Simulation summary

Within r2SCAN, monoclinic ZrTi$_{2}$Fe$_{4}$As$_{4}$ (zirconium titanium iron arsenide) (Pm) is found to have a field gradient Vzz (Zr) of -3.90 ×10²¹ V/m², a field gradient's asymmetry (Zr) of 0.87, a quadrupole coupling size (Zr) of 16.6 MHz and a highest NQR line (Zr) of 4.48 MHz. rhombohedral intermetallic Y$_{4}$Zn$_{2}$GaAl (R$\bar{3}$m) was studied in r2SCAN, where its field gradient Vzz (Zn) equals -0.02 ×10²¹ V/m², its field gradient Vzz (Ga) equals 0.06 ×10²¹ V/m², its field gradient's asymmetry (Ga) equals 0.00, its quadrupole coupling size (Ga) equals 0.245 MHz, its highest NQR line (Ga) equals 0.122 MHz and its field gradient Vzz (Al) equals -0.04 ×10²¹ V/m².